Simulation summary

When hexagonal Ir3VZr2 (No. 194) is calculated with r²SCAN, the zirconium 4d density of states at the Fermi energy per eV per zirconium atom is 1.02, the vanadium 3d density of states at the Fermi energy per eV per vanadium atom is 1.44 and the iridium 5d density of states at the Fermi energy per eV per iridium atom is 0.53.
When LaNi2Zn5 (Immm) is calculated with r²SCAN, the lanthanum 5d density of states at the Fermi energy per eV per lanthanum atom is 0.91, the lanthanum 4f density of states at the Fermi energy per eV per lanthanum atom is 0.11, the nickel 3d density of states at the Fermi energy per eV per nickel atom is 0.50 and the zinc 3d density of states at the Fermi energy per eV per zinc atom is 0.009.
When orthorhombic Al5AgSc6 (No. 65) is calculated with r²SCAN, the scandium 3d density of states at the Fermi energy per eV per scandium atom is 0.76, the silver 4d density of states at the Fermi energy per eV per silver atom is 0.15 and the aluminum 3p density of states at the Fermi energy per eV per aluminum atom is 0.20.
We ran r²SCAN on monoclinic Al2Cu4Mg3 (No. 12) and found that its copper 3d density of states at the Fermi energy per eV per copper atom is 0.067 and its aluminum 3p density of states at the Fermi energy per eV per aluminum atom is 0.39.
When rhombohedral Mn2AgCsI8 (No. 148) is calculated with r²SCAN+U+rVV10, the silver 4d density of states at the Fermi energy per eV per silver atom is 0.36, the manganese 3d density of states at the Fermi energy per eV per manganese atom is 0.16 and the iodine 5p density of states at the Fermi energy per eV per iodine atom is 0.73.
We ran r²SCAN on hexagonal Al11Mg (No. 191) and found that its aluminum 3p density of states at the Fermi energy per eV per aluminum atom is 0.29.
We ran r²SCAN on ZrTa3Fe8 (R3m) and found that its zirconium 4d density of states at the Fermi energy per eV per zirconium atom is 0.62, its tantalum 5d density of states at the Fermi energy per eV per tantalum atom is 1.50 and its iron 3d density of states at the Fermi energy per eV per iron atom is 0.56.
We ran r²SCAN on tetragonal Ta2La3N6 (No. 139) and found that its lanthanum 5d density of states at the Fermi energy per eV per lanthanum atom is 0.20, its lanthanum 4f density of states at the Fermi energy per eV per lanthanum atom is 0.071, its tantalum 5d density of states at the Fermi energy per eV per tantalum atom is 0.30 and its nitrogen 2p density of states at the Fermi energy per eV per nitrogen atom is 0.040.